Simulation summary

Within r2SCAN+rVV10, Sr₂LaInO (P4/mmm) is found to have a sunlight absorbed by an opaque piece of 54 %, a daylight through a 10 nm film of 35 %, a width of hyperbolic range of 0.00 eV and a mean interband ε2 from 800 to 2500 nm of 18.
Within r2SCAN+rVV10, Au₄GaBi₅ (C2/m) is found to have a mean Bader charge (Au) of -0.65 e, a mean Bader charge (Ga) of 0.66 e and a mean Bader charge (Bi) of 0.39 e.
Within DFT (PBEsol), Ti₆RuAlC₄ (P6̄m2) is found to have a lowest optical phonon at the zone centre (negative if imaginary) of 61.28 cm⁻¹, a resistivity from phonons at 300 K (in the basal plane) of 24.94 μΩ cm, a resistivity from phonons at 300 K (along c) of 72.65 μΩ cm, an electron-phonon coupling constant λ of 0.364 and an electrons' mean free path at 300 K of 7.212 nm.
CuScSe2 (Pnma) was studied in DFT (r2SCAN), where its field gradient Vzz (Cu) equals -2.48 ×10²¹ V/m², its field gradient's asymmetry (Cu) equals 0.32, its quadrupole coupling size (Cu) equals 13.2 MHz, its highest NQR line (Cu) equals 6.69 MHz, its field gradient Vzz (Sc) equals 0.39 ×10²¹ V/m² and its field gradient's asymmetry (Sc) equals 0.48.
Within DFT (r2SCAN), Ca₂NiPdSn₄ (Amm2) is found to have a reflectance (450 nm) of 51 %, a reflectance (550 nm) of 51 %, a reflectance (633 nm) of 52 % and a reflectance (650 nm) of 51 %.
Rb2Hg2SnI4 (I4/mmm) was studied in r2SCAN+rVV10, where its wavelength (dip in reflectance) equals 720 nm and its reflectance (dip in reflectance) equals 21 %.
Within hybrid DFT (HSE06), CdS (R3m) is found to have a calculated smallest direct gap of 2.173 eV. As measured, CdS (wurtzite, P63mc) has a band gap of 2.42 eV (at Γ).
Sc₃Nb₂WC₆ (C2/m) was studied in DFT (r2SCAN), where its colour CIELAB (L*) equals 73, its colour CIELAB (a*) equals 1, its colour CIELAB (b*) equals 5 and its colour CIELAB (C*) equals 5.
Within r2SCAN+rVV10, MnAs(101̄0)/Cu₃TaS₄(110) is found to have a shortest distance across of 2.53 Å and an interface dipole of 0.39 eV.
Within DFT (PBEsol), Zr₃Te (Pm3̄m) is found to have a lowest optical phonon at the zone centre (negative if imaginary) of 147.5 cm⁻¹.
Sn₆AsTe₃S₂ (C2/m) was studied in r2SCAN+rVV10, where its interband ε2 (3 eV) equals 18 and its interband ε2 (5 eV) equals 4.0.
Within DFT (r2SCAN), Pb₂Si₅Ge₃O₁₈ (Pm) is found to have a mean electron mass of 0.87 m_e.